Simulation summary

[r²SCAN with HSE06 band edges] KNa2P3O9 (space group P-1), Cl on the O site, site 2i at 0.39 0.11 0.23: zero phonon line (hole capture at charge -1) = 4.39 eV, relaxation energy (hole capture at charge -1) = 1.92 eV, mean phonon energy (hole capture at charge -1) = 55 meV, lower bound on the Huang Rhys factor (hole capture at charge -1) = 34.7, classical barrier to nonradiative capture (hole capture at charge -1) = 0.80 eV, emission peak if radiative (hole capture at charge -1) = 2.47 eV